HSE06 gives Rb2TlGa3F12 [R-3m] a calculated E<sub>g</sub> of 5.98 eV.
LDA gives tetragonal Ag<sub>2</sub>BeGeS<sub>4</sub> [#121] (remark: without LO-TO splitting) a highest phonon wavenumber at q = 0 (without LO–TO splitting) of 573 cm-1.
r²SCAN+rVV10 predicts that the rhodium (100)/LaPd<sub>3</sub> (100) interface has a work of separation per unit area of 3.93 J m-2, a d<sub>min</sub> (film–substrate) of 2.68 angstrom and a contact potential difference Φ(Rh) − Φ(LaPd<sub>3</sub>) of 0.476 eV.
r2SCAN gives cubic BaGe<sub>12</sub>Pt<sub>4</sub> [#204] a CIE L* of 73, a redness (a*) of 1, a CIE 1976 b* coordinate of -6 and a C* value in CIELAB color space of 6.
r2SCAN predicts that hexagonal PdSb<sub>2</sub>Ti<sub>6</sub> [#189] has a Fermi-level density of states of 0.78 per eV per atom.
r²SCAN+rVV10 gives tetragonal AsTe<sub>4</sub>Y<sub>5</sub> [#139] a distance between the nearest yttrium and arsenic atoms of 2.76 angstrom and a distance between the nearest yttrium and tellurium atoms of 3.03 angstrom.
r²SCAN+rVV10 gives rhombohedral Br<sub>6</sub>HgK<sub>2</sub>Pb [#146] an enthalpy of formation of -1.24 eV atom⁻¹.
DD-RSH-CAM predicts that Al substituting for Zn (Al<sub>Zn</sub>) in monoclinic AgGaTe<sub>3</sub>Zn [#8] has a (+/0) CTL above the VBM of 1.23 eV and a (+/0) CTL below the CBM of 0.01 eV.
r2SCAN gives tetragonal GaMn<sub>3</sub>Pd<sub>4</sub> [#139] an on-site magnetic moment m_Pd of 0.10 μ_B and an on-site magnetic moment m_Ga of -0.03 μ_B.
r²SCAN and r²SCAN+rVV10 predicts that trigonal SeTeZn<sub>2</sub> [#156] (remark: signs depend on the cell's orientation) has an electronic contribution to the electro-optic coefficient r33 of 3.70 pm/V, an electronic contribution to the electro-optic coefficient r13 of -0.90 pm/V, an electronic contribution to the electro-optic coefficient r51 of -0.87 pm/V and an electronic contribution to the electro-optic coefficient r22 of 0.84 pm/V.
HSE06 + SOC gives holes in LaOS [Cmce] a Seebeck coefficient (1e+18 cm⁻³ doping, 900 K) of 649 μV K⁻¹, a Seebeck coefficient (1e+19 cm⁻³ doping, 900 K) of 450 μV K⁻¹, a Seebeck coefficient (1e+20 cm⁻³ doping, 900 K) of 252 μV K⁻¹ and a Seebeck coefficient (1e+21 cm⁻³ doping, 900 K) of 69 μV K⁻¹.
r2SCAN gives tetragonal AlCd<sub>3</sub>Sc<sub>4</sub> [#123] a Fermi-level density of states of 0.76 per eV per atom.